MnRhPdCu (Pma2) | r2SCAN | energy above the ground-state hull 49 meV per atom | E_coh per atom 4.41 eV/atom | density of states at the Fermi level 0.71 per eV per atom | bare Sommerfeld coefficient 6.72 mJ/(mol K²) | crystal density 9.99 g/cm^3
MgGaAlO4 (P4122) | r2SCAN, harmonic | r2SCAN first phonon gap ω_top/ω_bottom (no gap = 1) 1 | zero-point energy (ZPE) calculated with r2SCAN 82.4 meV per atom | S_vib(298 K, r2SCAN) 91.0 J/(mol K)
MgV2O4 (Fd-3m), on the lattice of MgCo2O4 | PBEsol+DMFT | electronic specific-heat coefficient γ 134.96 mJ/(mol K²)
TiPtCuAl (F-43m), (110) face, film thickness 4.3 Å | PBEsol+DMFT | electronic specific-heat coefficient γ 8.584 mJ/(mol K²)
In2CrTeO8 (Cmmm) | r2SCAN | S_vib(50 K) 11 J/(mol K) | S_vib(100 K) 48 J/(mol K) | S_vib(200 K) 136 J/(mol K) | S_vib(298 K) 215 J/(mol K) | S_vib(600 K) 391 J/(mol K) | S_vib(1000 K) 536 J/(mol K)
Rb3AuSi4 (Pmmn) | r2SCAN | constant-volume heat capacity (Cv, 50 K) 92.0 J/(mol K) | constant-volume heat capacity (Cv, 100 K) 134.4 J/(mol K) | constant-volume heat capacity (Cv, 200 K) 172.0 J/(mol K) | constant-volume heat capacity (Cv, 298 K) 184.8 J/(mol K) | constant-volume heat capacity (Cv, 600 K) 195.2 J/(mol K) | constant-volume heat capacity (Cv, 1000 K) 198.4 J/(mol K)
non-crystalline germanium-arsenic-selenium (32 at.% Ge, 28 at.% As and 40 at.% Se) | r2SCAN+rVV10 (remark: a learned potential made the glass) | S_vib at T = 300 K 4.64 k_B per atom | zero-point energy per atom 28.4 meV per atom
Nb4VSn2 (R-3m) | r2SCAN | energy above the ground-state hull 96 meV per atom | E_coh per atom 5.39 eV/atom | density of states at the Fermi level 0.55 per eV per atom | bare Sommerfeld coefficient 9.03 mJ/(mol K²) | crystal density 8.45 g/cm^3 | energy of formation including the spin-orbit interaction -0.115 eV/atom
FeV4S8 (P63/mmc) | r2SCAN | energy above the ground-state hull 54 meV per atom | E_coh per atom 4.63 eV/atom | density of states at the Fermi level 0.10 per eV per atom | bare Sommerfeld coefficient 3.1 mJ/(mol K²) | crystal density 3.97 g/cm^3
YPd14In (P4/mmm) | r2SCAN | energy above the ground-state hull 20 meV per atom | E_coh per atom 4.33 eV/atom | density of states at the Fermi level 0.91 per eV per atom | bare Sommerfeld coefficient 34.2 mJ/(mol K²) | crystal density 11.17 g/cm^3
NbFeP (Pnma), (010) face, film thickness 5.3 Å | PBEsol+DMFT | electronic specific-heat coefficient γ 12.678 mJ/(mol K²)
WTiSiGe3 (C2), (100) face, film thickness 6.3 Å | PBEsol+DMFT | electronic specific-heat coefficient γ 10.620 mJ/(mol K²)
FeMg6Ge2 (P-62m), -3% isotropic strain within the (11-20) plane | PBEsol+DMFT | electronic specific-heat coefficient γ 106.74 mJ/(mol K²)
Sr4ZnGa (P4/mmm) | r2SCAN+rVV10 | energy above the ground-state hull 18 meV per atom | E_coh per atom 2.30 eV/atom | density of states at the Fermi level 0.61 per eV per atom | bare Sommerfeld coefficient 8.58 mJ/(mol K²) | crystal density 3.66 g/cm^3
Ta2Mo (P4/nmm), (001) face, film thickness 9.8 Å | PBEsol+DMFT | electronic specific-heat coefficient γ 8.661 mJ/(mol K²)
Y3IrI3 (P21/m) | r2SCAN+rVV10 | energy above the ground-state hull 0.0 meV per atom | E_coh per atom 4.88 eV/atom | density of states at the Fermi level 0.40 per eV per atom | bare Sommerfeld coefficient 6.58 mJ/(mol K²) | crystal density 6.26 g/cm^3 | energy of formation including the spin-orbit interaction -1.302 eV/atom
NiMnFeS3 (P21/m) | r2SCAN+rVV10 | energy above the ground-state hull 141 meV per atom | E_coh per atom 4.33 eV/atom | density of states at the Fermi level 0.12 per eV per atom | bare Sommerfeld coefficient 1.68 mJ/(mol K²) | crystal density 4.24 g/cm^3
MgPdIr2O6 (Cmmm) | r2SCAN | energy above the ground-state hull 91 meV per atom | E_coh per atom 4.90 eV/atom | density of states at the Fermi level 0.41 per eV per atom | bare Sommerfeld coefficient 9.7 mJ/(mol K²) | crystal density 9.09 g/cm^3 | energy of formation including the spin-orbit interaction -1.212 eV/atom
InGaSeS2 (Cmc21) | r2SCAN+rVV10 | constant-volume heat capacity (Cv, 50 K) 35.5 J/(mol K) | constant-volume heat capacity (Cv, 100 K) 72.5 J/(mol K) | constant-volume heat capacity (Cv, 200 K) 104.5 J/(mol K) | constant-volume heat capacity (Cv, 298 K) 114.5 J/(mol K) | constant-volume heat capacity (Cv, 600 K) 122.0 J/(mol K) | constant-volume heat capacity (Cv, 1000 K) 124.0 J/(mol K)
Li2ScHfPd2In2 (P-4m2) | r2SCAN | energy above the ground-state hull 0.0 meV per atom | E_coh per atom 3.95 eV/atom | density of states at the Fermi level 0.47 per eV per atom | bare Sommerfeld coefficient 8.88 mJ/(mol K²) | crystal density 8.20 g/cm^3 | energy of formation including the spin-orbit interaction -0.630 eV/atom
LaHfZn2 (P4/mmm) | r2SCAN | energy above the ground-state hull 86 meV per atom | E_coh per atom 3.53 eV/atom | density of states at the Fermi level 0.70 per eV per atom | bare Sommerfeld coefficient 6.56 mJ/(mol K²) | crystal density 8.66 g/cm^3 | energy of formation including the spin-orbit interaction -0.223 eV/atom
NbCrP (P-62m), (10-10) face, film thickness 11.0 Å | PBEsol+DMFT | electronic specific-heat coefficient γ 9.918 mJ/(mol K²)
Y2Pd4CuAs3 (P-4m2) | r2SCAN | energy above the ground-state hull 91 meV per atom | E_coh per atom 4.54 eV/atom | density of states at the Fermi level 0.41 per eV per atom | bare Sommerfeld coefficient 9.6 mJ/(mol K²) | crystal density 8.20 g/cm^3
GaAl3N4 (Cm) | r2SCAN | frequency of the lowest Γ-point optical mode (negative values denote imaginary frequencies) 185.5 cm-1 | orientation-averaged linear thermal expansion coefficient α_L(300 K) 2.927 ×10⁻⁶ K⁻¹ | average Grüneisen parameter at 300 K 0.756 | isobaric heat capacity C_p at T = 300 K 124.64 J/(mol K) | S_298.15 90.88 J/(mol K)